CsRbNaF3 [P21/m, No. 11]
functional: r²SCAN
energy spacing of the two uppermost valence bands: 0.00 eV

SrCa2YRh [P4/mmm]
functional: r²SCAN
unscreened intraband plasma energy: 3.12 eV
energy of the lowest-lying plasmon: 9.63 eV
quasi-static Q<sub>LSPR</sub> (−ε<sub>1</sub>/ε<sub>2</sub>) at 633 nm: 0.30
solar energy absorption of an opaque layer: 42 %
T<sub>vis</sub> of a 10 nm film: 40 %
spectral extent of optical hyperbolicity: 0.00 eV